DFT results

Compound  Symmetry  Case  Functional  Remark  Result
orthorhombic Sr$_3$BaO$_4$  No. 65  excess electron self-trapped as a small polaron  DFT (r2SCAN)  no self-trapped carrier was found  self-trapping energy 0.00 eV
tetragonal Zn$_2$CdMgTe$_4$  No. 121  excess electron self-trapped as a small polaron  r2SCAN+rVV10  no self-trapped carrier was found  self-trapping energy 0.00 eV
ZrGe2O6  C2/c  self-trapped electron  DFT (r2SCAN)  -  self-trapping energy 0.37 eV; level position below the CBM 2.51 eV; distortion energy E$_{dist}$ 2.14 eV; hopping activation energy E$_a$ 0.37 eV
trigonal CsNO$_2$ (caesium nitrite)  No. 152  hole self-trapping  DFT (r2SCAN)  -  self-trapping energy 1.28 eV; energy level above the valence band maximum 2.83 eV; distortion energy E$_{dist}$ 1.55 eV; hopping activation energy E$_a$ 0.40 eV
triclinic Nb$_3$Bi$_7$O$_{18}$  No. 1  excess electron self-trapped as a small polaron  DFT (r2SCAN)  -  self-trapping energy 0.23 eV; level position below the CBM 0.65 eV; distortion energy E$_{dist}$ 0.42 eV
rhombohedral CaAl$_2$O$_7$B$_2$  No. 167  excess electron self-trapped as a small polaron  DFT (r2SCAN)  -  self-trapping energy 0.39 eV; level position below the CBM 2.95 eV; distortion energy E$_{dist}$ 2.56 eV; hopping activation energy E$_a$ 0.39 eV
BaAg2SnSe4  I222  self-trapped electron  r2SCAN+rVV10  no self-trapped carrier was found  self-trapping energy 0.00 eV
LiMg2InSe4  Pmn21  self-trapped electron  r2SCAN+rVV10  no self-trapped carrier was found  self-trapping energy 0.00 eV
NaErS2  R-3m  self-trapped electron  DFT (r2SCAN)  no self-trapped carrier was found  self-trapping energy 0.00 eV
AgCuZnSnSe4  I-4  self-trapped electron  r2SCAN+rVV10  no self-trapped carrier was found  self-trapping energy 0.00 eV
tetragonal BaSe$_3$ (barium triselenide)  No. 113  hole self-trapping  r2SCAN+rVV10  no self-trapped carrier was found  self-trapping energy 0.00 eV
Sr2MgMoO6  I4/m  self-trapped electron  DFT (r2SCAN)  -  self-trapping energy 0.34 eV; level position below the CBM 1.19 eV; distortion energy E$_{dist}$ 0.85 eV
Hf3GeO8  P-43m  self-trapped electron  DFT (r2SCAN)  -  self-trapping energy 0.31 eV; level position below the CBM 1.04 eV; distortion energy E$_{dist}$ 0.73 eV; hopping activation energy E$_a$ 0.06 eV
tetragonal Ga$_2$GeTe  No. 122  excess electron self-trapped as a small polaron  r2SCAN+rVV10  no self-trapped carrier was found  self-trapping energy 0.00 eV
triclinic C$_{15}$H$_{15}$NSe$_2$  No. 2  excess electron self-trapped as a small polaron  r2SCAN+rVV10  -  self-trapping energy 0.03 eV; level position below the CBM 0.21 eV; distortion energy E$_{dist}$ 0.18 eV
rhombohedral Bi$_3$SbTe$_6$  No. 166  hole self-trapping  r2SCAN+rVV10  no self-trapped carrier was found  self-trapping energy 0.00 eV
monoclinic BaSnP$_2$O$_8$  No. 12  hole self-trapping  DFT (r2SCAN)  -  self-trapping energy 0.95 eV; energy level above the valence band maximum 2.41 eV; distortion energy E$_{dist}$ 1.46 eV; hopping activation energy E$_a$ 0.35 eV
tetragonal Zn$_5$TeSe$_4$  No. 119  excess electron self-trapped as a small polaron  DFT (r2SCAN)  no self-trapped carrier was found  self-trapping energy 0.00 eV
monoclinic GaIn$_7$O$_{12}$  No. 15  excess electron self-trapped as a small polaron  DFT (r2SCAN)  no self-trapped carrier was found  self-trapping energy 0.00 eV
monoclinic TaMg$_2$N$_3$  No. 12  hole self-trapping  DFT (r2SCAN)  no self-trapped carrier was found  self-trapping energy 0.00 eV
rhombohedral P$_2$TeS$_6$  No. 146  hole self-trapping  r2SCAN+rVV10  no self-trapped carrier was found  self-trapping energy 0.00 eV
triclinic C$_{20}$H$_{14}$N$_2$O$_2$  No. 2  excess electron self-trapped as a small polaron  r2SCAN+rVV10  no self-trapped carrier was found  self-trapping energy 0.00 eV
trigonal CaBr$_2$·6H$_2$O  No. 150  excess electron self-trapped as a small polaron  r2SCAN+rVV10  no self-trapped carrier was found  self-trapping energy 0.00 eV
orthorhombic SrSF  No. 64  excess electron self-trapped as a small polaron  DFT (r2SCAN)  -  self-trapping energy 1.19 eV; level position below the CBM 2.58 eV; distortion energy E$_{dist}$ 1.39 eV; hopping activation energy E$_a$ 0.57 eV